Calculated properties

r2SCAN+rVV10 run on RhSiS3 (space group R-3) finished: unit-cell volume (hexagonal axes, Z = 6) = 550.5 Å³, volume per atom = 18.35 Å³
DFT-r2SCAN run on ScHfNi2Ga4 (space group Amm2) finished: cell volume = 241.3 Å³, number of formula units Z = 2
MACE-MPA-0 (machine-learned potential) run on Sc4Pt2CuZn (space group R-3m) finished: unit cell volume (hexagonal axes, 24 atoms) = 429.3 Å³
SevenNet-0 (machine-learned potential) run on Ca2Ni3O8 (space group C2/m) finished: volume of the unit cell (26 atoms) = 299.6 Å³, volume per atom = 11.52 Å³
DFT-PBE run on antiperovskite Mn3GaC finished: volume of the conventional unit cell (Z = 1) = 55.35 Å³
r2SCAN+SOC run on MgScPt (space group Cmcm) finished: unit-cell volume = 222.7 Å³, number of formula units Z = 4, volume per atom = 18.56 Å³
MACE-MPA-0 (machine-learned potential) run on CuCr4VS8 (space group F-43m) (remark: not the ground state) finished: unit cell volume (56 atoms) = 998.6 Å³, volume per atom = 17.83 Å³
DFT-r2SCAN run on CaMg2Hf9C3 (space group P-3m1) finished: unit cell volume = 285.5 Å³, number of atoms in the cell = 15, volume per atom = 19.04 Å³
DFT-r2SCAN run on Ba3Nb5O10 (space group I4mm) finished: unit cell volume = 516.6 Å³, number of atoms in the cell = 36
DFT-PBE run on Cs2Ag2TiS4 (space group P4_2/mcm) finished: unit cell volume = 519.7 Å³, number of atoms in the cell = 18
DFT-r2SCAN run on CaCu2Zn9 (space group I4_1/amd) finished: volume of the unit cell = 720.5 Å³, number of formula units Z = 4, volume per atom = 15.01 Å³
WC run on cubic antiperovskite Ca3GeO finished: volume of the unit cell (5 atoms) = 101.9 Å³
DFT-PBEsol run on LiAlTe2 (space group I-42d) finished: volume of the unit cell = 472.6 Å³, number of formula units Z = 4
DFT-PBEsol run on CoAg2Cu3 (space group P3m1) finished: cell volume = 79.01 Å³, number of atoms in the cell = 6
PBE0 run on hexagonal InN finished: unit cell volume = 61.86 Å³, number of atoms in the cell = 4, volume per atom = 15.47 Å³
DFT-PBEsol run on NbRh (space group P4/mmm) finished: unit-cell volume (2 atoms) = 30.61 Å³, volume per atom = 15.31 Å³
DFT (LDA) run on C4H10O (space group P1) finished: volume of the unit cell (30 atoms) = 198.6 Å³, volume per atom = 6.619 Å³
r2SCAN+D3(BJ) run on w-AlN finished: cell volume = 41.41 Å³, number of formula units Z = 2
r2SCAN+rVV10 run on AgZn2AlSe4 (space group I-4) finished: volume of the unit cell (Z = 2) = 373.3 Å³
DFT-PBE run on Na6MnP4 (space group P6_3mc) finished: unit cell volume = 499.0 Å³, number of atoms in the cell = 22
DFT-PBE run on Ti4IrCu3 (space group P4/mmm) finished: unit cell volume = 117.6 Å³, number of atoms in the cell = 8, volume per atom = 14.70 Å³
HISS run on MgDyAlPb2 (space group P3m1) finished: cell volume V = 143.5 Å³, number of atoms in the cell = 5
r2SCAN+D3 run on cubic ScN finished: volume of the unit cell = 89.92 Å³, number of atoms in the cell = 8, volume per atom = 11.24 Å³
r2SCAN+rVV10 run on AgHgSI (space group P2_12_12_1) finished: unit cell volume (Z = 4) = 461.3 Å³
r2SCAN+rVV10 run on Cd2Al6Te11 (space group C2) finished: unit cell volume (Z = 2) = 1214 Å³, volume per atom = 31.95 Å³
optB88-vdW run on AlTaO4 (space group Cmmm) finished: cell volume = 127.1 Å³, number of atoms in the cell = 12
r2SCAN+rVV10 run on In7As5Te3 (space group Cm) finished: unit cell volume (Z = 2) = 914.4 Å³
SCAN run on B2 AuY (space group Pm-3m) finished: unit-cell volume = 45.15 Å³, number of formula units Z = 1, volume per atom = 22.57 Å³
PET-OMat-S (machine-learned potential) run on Cu3Sn (space group Pm-3m) finished: conventional cell volume (Z = 1) = 58.11 Å³, volume per atom = 14.53 Å³
DFT-HSE06 run on LaCoGe3 (space group I4mm) finished: conventional cell volume = 183.2 Å³, number of atoms in the cell = 10
PET-OMat-S (machine-learned potential) run on CdZnS2 (space group I-42d) finished: cell volume = 367.5 Å³, number of formula units Z = 4
optB88-vdW run on hexagonal diamond Si (space group P6_3/mmc) finished: volume of the unit cell (4 atoms) = 83.99 Å³, volume per atom = 21.00 Å³